Simulation summary

r2SCAN meta-GGA run on Sr2GdO4 in Pbam, at 600 K finished: frequency at 50% cumulative lattice thermal conductivity for 100 nm grains = 74 1/cm, frequency at 90% cumulative lattice thermal conductivity for 100 nm grains = 180 1/cm
r2SCAN meta-GGA run on tetragonal PtTiO₄ in I4₁md, #109, temperature: 300 K finished: frequency at 50% cumulative lattice thermal conductivity for 100 nm grains = 98 1/cm, frequency at 90% cumulative lattice thermal conductivity for 100 nm grains = 212 1/cm
r²SCAN+U run on monoclinic ZnCoSi₂O₆ in C2/c, #15, temperature: 300 K finished: frequency at 50% cumulative lattice thermal conductivity for 100 nm grains = 88 1/cm, frequency at 90% cumulative lattice thermal conductivity for 100 nm grains = 337 1/cm
r²SCAN+rVV10 run on rhombohedral LaMg₃Sb₃ in R3̄, #148, temperature: 300 K finished: frequency at 50% cumulative lattice thermal conductivity for 100 nm grains = 44 1/cm, frequency at 90% cumulative lattice thermal conductivity for 100 nm grains = 101 1/cm
r2SCAN meta-GGA run on monoclinic Ge₇Si₉ in Pm, #6, temperature: 300 K finished: frequency at 50% cumulative lattice thermal conductivity for 100 nm grains = 90 1/cm, frequency at 90% cumulative lattice thermal conductivity for 100 nm grains = 188 1/cm
r2SCAN meta-GGA run on orthorhombic Hf₃O₃N₂ in Cmcm, #63, temperature: 300 K finished: frequency at 50% cumulative lattice thermal conductivity for 100 nm grains = 88 1/cm, frequency at 90% cumulative lattice thermal conductivity for 100 nm grains = 221 1/cm
r2SCAN meta-GGA run on hexagonal lithium cadmium borate, temperature: 600 K finished: frequency at 50% cumulative lattice thermal conductivity for 100 nm grains = 62 1/cm, frequency at 90% cumulative lattice thermal conductivity for 100 nm grains = 259 1/cm
r2SCAN meta-GGA run on cubic La₃Y₂Ga₃O₁₂ in Ia3̄d, #230, temperature: 600 K finished: frequency at 50% cumulative lattice thermal conductivity for 100 nm grains = 49 1/cm, frequency at 90% cumulative lattice thermal conductivity for 100 nm grains = 166 1/cm
r²SCAN+U run on NiTiO3 in R3c, at 300 K finished: frequency at 50% cumulative lattice thermal conductivity for 100 nm grains = 126 1/cm, frequency at 90% cumulative lattice thermal conductivity for 100 nm grains = 264 1/cm
r²SCAN+U run on rhombohedral MgMnO₂ in R3̄m, #166, temperature: 300 K finished: frequency at 50% cumulative lattice thermal conductivity for 100 nm grains = 165 1/cm, frequency at 90% cumulative lattice thermal conductivity for 100 nm grains = 358 1/cm
r²SCAN+U run on BaNiCr2O8 in R-3, at 300 K finished: frequency at 50% cumulative lattice thermal conductivity for 100 nm grains = 67 1/cm, frequency at 90% cumulative lattice thermal conductivity for 100 nm grains = 213 1/cm
r2SCAN meta-GGA run on hexagonal InTa₇O₁₉ in P6̄c2, #188, temperature: 300 K finished: frequency at 50% cumulative lattice thermal conductivity for 100 nm grains = 87 1/cm, frequency at 90% cumulative lattice thermal conductivity for 100 nm grains = 459 1/cm
r²SCAN+U run on orthorhombic AgPdCrO₄ in Imma, #74, temperature: 600 K finished: frequency at 50% cumulative lattice thermal conductivity for 100 nm grains = 162 1/cm, frequency at 90% cumulative lattice thermal conductivity for 100 nm grains = 341 1/cm
r2SCAN meta-GGA run on Ba2Cd(BO3)2 in C2/m, at 600 K finished: frequency at 50% cumulative lattice thermal conductivity for 100 nm grains = 55 1/cm, frequency at 90% cumulative lattice thermal conductivity for 100 nm grains = 262 1/cm
r2SCAN meta-GGA run on cubic Li₄Be₃(AsO₄)₃Cl in P4̄3n, #218, temperature: 600 K finished: frequency at 50% cumulative lattice thermal conductivity for 100 nm grains = 68 1/cm, frequency at 90% cumulative lattice thermal conductivity for 100 nm grains = 138 1/cm
r²SCAN+rVV10 run on trigonal ZrRuI₆ in P31m, #157, temperature: 600 K finished: frequency at 50% cumulative lattice thermal conductivity for 100 nm grains = 35 1/cm, frequency at 90% cumulative lattice thermal conductivity for 100 nm grains = 77 1/cm
r2SCAN meta-GGA run on Ca3C3Se in P1, at 600 K finished: frequency at 50% cumulative lattice thermal conductivity for 100 nm grains = 71 1/cm, frequency at 90% cumulative lattice thermal conductivity for 100 nm grains = 213 1/cm
r²SCAN+U run on tetragonal CoGaCrO₄ in P4₁22, #91, temperature: 300 K finished: frequency at 50% cumulative lattice thermal conductivity for 100 nm grains = 97 1/cm, frequency at 90% cumulative lattice thermal conductivity for 100 nm grains = 210 1/cm
r2SCAN meta-GGA run on rhombohedral BiGa₃(BO₃)₄ in R32, #155, temperature: 300 K finished: frequency at 50% cumulative lattice thermal conductivity for 100 nm grains = 98 1/cm, frequency at 90% cumulative lattice thermal conductivity for 100 nm grains = 244 1/cm
r2SCAN meta-GGA run on rhombohedral strontium nitride chloride in R3̄m, #166, temperature: 600 K finished: frequency at 50% cumulative lattice thermal conductivity for 100 nm grains = 81 1/cm, frequency at 90% cumulative lattice thermal conductivity for 100 nm grains = 156 1/cm
r2SCAN meta-GGA run on double perovskite Ba₂ScNbO₆ in Fm3̄m, #225, temperature: 600 K finished: frequency at 50% cumulative lattice thermal conductivity for 100 nm grains = 126 1/cm, frequency at 90% cumulative lattice thermal conductivity for 100 nm grains = 315 1/cm
r2SCAN meta-GGA run on trigonal MgCd₇O₈ in P3m1, #156, temperature: 300 K finished: frequency at 50% cumulative lattice thermal conductivity for 100 nm grains = 59 1/cm, frequency at 90% cumulative lattice thermal conductivity for 100 nm grains = 105 1/cm
r²SCAN+U run on monoclinic SrCo₄O₈ in C2/m, #12, temperature: 600 K finished: frequency at 50% cumulative lattice thermal conductivity for 100 nm grains = 217 1/cm, frequency at 90% cumulative lattice thermal conductivity for 100 nm grains = 369 1/cm
r²SCAN+U run on tetragonal GaCrGeO₆ in P4₂nm, #102, temperature: 300 K finished: frequency at 50% cumulative lattice thermal conductivity for 100 nm grains = 132 1/cm, frequency at 90% cumulative lattice thermal conductivity for 100 nm grains = 279 1/cm